{"compound": "NiPtCuAl", "space_group": "Pmmm", "method": "DFT-PBEsol", "cell volume V (Z = 1) [Å³]": 49.81}
{"compound": "YMg3Ga2", "space_group": "P-62m, #189", "method": "DFT-r2SCAN", "conventional cell volume (Z = 3) [Å³]": 377.3}
{"compound": "ScNiGa", "space_group": "Imma, #74", "method": "SevenNet-l3i5 (machine-learned potential)", "cell volume V (12 atoms) [Å³]": 185.5, "volume per atom [Å³]": 15.46}
{"compound": "BaHgO2", "space_group": "P63/mmc, #194", "method": "r²SCAN+rVV10", "conventional cell volume [Å³]": 187.0, "number of atoms in the cell": 8, "volume per atom [Å³]": 23.37}